First-principles data

orthorhombic ZnSeO3(010) (Pbca, No. 61), top layer O, then ZnO | r2SCAN meta-GGA | position of filled surface states above the valence band edge: 0.20 eV | energy separation of unfilled surface states below the conduction-band bottom: 0.30 eV | direction-averaged surface stress (tensile positive): 1.8 N/m
orthorhombic Ga(111)/rhombohedral GeTe(11-20) interface | r2SCAN+rVV10 with HSE06 band edges (remark: this method failed a lab check: a barrier's change between two metals on one substrate) | Schottky barrier Φn: 0.508 eV
hexagonal ZrO (P-62m) | r2SCAN meta-GGA | modulus of elasticity in shear: 127 GPa | elastic modulus: 316 GPa
hexagonal Y3CuGeSe7 (P6_3, No. 173), Mn replacing Cu (Mn_Cu), sublattice concentration 1/4 | GGA-PBEsol (remark: doubtful: the moment doesn't fit the electron count, so bands are partly filled on this k-mesh) | total spin moment ms of the cell: 4.5 Bohr magnetons | largest local spin magnetic moment μ_spin: 3.934 Bohr magnetons
orthorhombic Sc6Pd5Ga (Cmmm, No. 65) | r2SCAN meta-GGA | enthalpy of formation: -0.9 eV per atom
a-Er2Mg2O5 in contact with GaN | r2SCAN with hybrid band edges (remark: a learned potential made the glass; 4f levels left out) | valence-band offset ΔEv (hole barrier): 1.544 eV
triclinic C11H17NS3 (P1, No. 1) | DFT-LDA (remark: doubtful: it includes the strain energy of another functional's geometry) | enthalpy of formation: -0.2 eV per atom
orthorhombic Y(SeO3)Cl (Pnma, No. 62) | r2SCAN meta-GGA | occupation n_2p per O atom: 4.9 | mean energy of the filled oxygen 2p states measured from the valence band edge: -2.38 eV
rhombohedral Mn2PdN (R-3m, No. 166) | r2SCAN + spin-orbit coupling | magnetocrystalline anisotropy constant: 0.41 MJ/m³ | magnetic anisotropy energy (MAE): 0.063 meV per magnetic atom
rhombohedral Si2OS3 (R-3, No. 148) | r2SCAN+rVV10 | atomic volume: 21 Å^3/atom
YInS3 (P21/m) | r2SCAN+rVV10 | square root of the a-axis mean-square displacement of Y at 298 K: 0.117 Å | b-axis RMS displacement of Y at 298 K: 0.096 Å | root-mean-square displacement of yttrium along the c axis at 298 K: 0.107 Å | square root of the a-axis mean-square displacement of In at 298 K: 0.114 Å | b-axis RMS displacement of In at 298 K: 0.110 Å | root-mean-square displacement of indium along the c axis at 298 K: 0.152 Å
VMn3P4 (Pm) | r2SCAN+DMFT at 600 K with a fixed double counting | magnetic-ion character at the poorer band edge in DMFT, set to 0 if gapless or if a wide band determines the gap: 0.00 %
monoclinic NbMoS4 (Pm, No. 6) | r2SCAN+rVV10 shifted to the HSE06 gap | calculated absorption onset relative to the band gap: 0.14 eV | direct-transition absorption onset at α = 10 × 10⁴ cm⁻¹: 0.74 eV | direct-transition absorption coefficient α(589 nm): 0.87 per μm | ideal solar cell efficiency η (thickness L = 0.5 μm, direct absorption): 16.3 %
Ag3F4 (I-42d) | HSE06 hybrid DFT | calculated direct band gap: 1.67 eV
tetragonal CaPd15Bi4 (P4/mmm, No. 123) | r2SCAN meta-GGA | average Bader charge of Ca: 1.33 e | average Bader charge of Pd: -0.27 e | average Bader charge of Bi: 0.68 e
EuNb2O6 (Pnma), 151Eu Mössbauer spectrum | r2SCAN meta-GGA | δIS (Eu, rel. to EuF3): -9.6 mm/s | e²qQ for Eu: 15.75 mm/s | principal component of the electric field gradient at the europium site: 12.5 ×10²¹ V/m² | ηQ(Eu): 0.04
trigonal RbPdIO6 (P312, No. 149) | r2SCAN meta-GGA | me*: 3.50 m_e
monoclinic Ba3Sr(100) (C2/m, No. 12), film 6.1 angstroms in thickness | vdW-DF (remark: doubtful) | near-Fermi-level density of states (DOS, window half-width ≈ 0.2 eV): 1.363 states/eV per atom
tetragonal PtNi2Pb (I-4m2, No. 119), at the lattice parameters of PtNi2Ga | rMS-RPBEl | near-Fermi-level density of states (DOS, window half-width ≈ 0.2 eV): 0.502 states/eV per atom | average band velocity magnitude at EF: 5.038 10⁵ m/s | largest local spin magnetic moment μ_spin: 0.000 Bohr magnetons
SnPb5S6 (P-31m) | GGA-PBEsol | atomic volume: 26 Å^3/atom
orthorhombic TiMn2B4 (Immm, No. 71) | r2SCAN meta-GGA | principal component of the electric field gradient at the titanium site: -1.76 ×10²¹ V/m² | ηQ(Ti): 0.06 | magnitude of e²qQ/h at the Ti site: 10.5 MHz | frequency of the uppermost Ti NQR line: 2.25 MHz | principal component of the electric field gradient at the manganese site: -2.36 ×10²¹ V/m² | ηQ(Mn): 0.94
orthorhombic Sr3SnSe4 (Pmm2, No. 25) | HSE06 + spin-orbit coupling | electrical conductivity per relaxation time σ/τ of the undoped material at 600 K: 0.00038 ×10¹⁸ per Ω m s | electrical conductivity per relaxation time σ/τ of the undoped material at 900 K: 0.015 ×10¹⁸ per Ω m s
tetragonal La2Hf2O5S2 (I4/mmm, No. 139), calculated at 600 K | r2SCAN meta-GGA | κL along a: 5.7 W/mK | κL along b: 5.7 W/mK | κ_lat (c axis): 2.5 W/mK
TiRu2Ge (Fm-3m) | PET-MAD-S 1.6 (machine-learned potential) (remark: without LO-TO splitting) | highest Γ-point phonon frequency: 234 cm⁻¹